Calculated properties

1. Al5Ni (#123): PBEsol+DMFT electronic heat capacity coefficient γ 5.460 mJ/(mol K²)
2. RuCu8 (#139): PBEsol+DMFT electronic heat capacity coefficient γ 17.487 mJ/(mol K²)
3. V2FeNiSn2(110) surface (#122), 6.1 Å film: PBEsol+DMFT electronic heat capacity coefficient γ 51.618 mJ/(mol K²)
4. CrCo3 (#139), +1% biaxial strain in the (001) plane: PBEsol+DMFT electronic heat capacity coefficient γ 28.596 mJ/(mol K²)
5. MgSc3Co2 (P4/mmm): PBEsol+DMFT electronic heat capacity coefficient γ 17.868 mJ/(mol K²)
6. TiW2C2 (#71): PBEsol+DMFT electronic heat capacity coefficient γ 5.220 mJ/(mol K²)
7. cubic BaNbO3: PBEsol+DMFT electronic heat capacity coefficient γ 4.540 mJ/(mol K²)
8. Ti3ZnAl3Si2 (#189): PBEsol+DMFT electronic heat capacity coefficient γ 21.645 mJ/(mol K²)
9. CrWOs6 (P-3m1): PBEsol+DMFT electronic heat capacity coefficient γ 15.968 mJ/(mol K²)
10. Ti2Co3 (#139), on the lattice of Fe2Co3: PBEsol+DMFT electronic heat capacity coefficient γ 19.610 mJ/(mol K²)
11. VNi (P4/mmm), +1% uniaxial strain along [001], other dimensions held: PBEsol+DMFT electronic heat capacity coefficient γ 6.118 mJ/(mol K²)
12. Cu2ZnVS4 (#121), on the lattice of Cu2ZnSnS4: PBEsol+DMFT electronic heat capacity coefficient γ 36.536 mJ/(mol K²)
13. RuIrAu2 (#119): PBEsol+DMFT (remark: doubtful: differences from other cells or methods may come from unequal k-meshes, smearings or other settings) electronic heat capacity coefficient γ 15.132 mJ/(mol K²)
14. Hf4Fe3Co (Pmmm): PBEsol+DMFT electronic heat capacity coefficient γ 22.984 mJ/(mol K²)
15. HfPtCo2Ni2 (#115), 2 + 2 superlattice: PBEsol+DMFT electronic heat capacity coefficient γ 41.262 mJ/(mol K²)
16. ZrV2S2Se4 (#5): PBEsol+DMFT electronic heat capacity coefficient γ 52.731 mJ/(mol K²)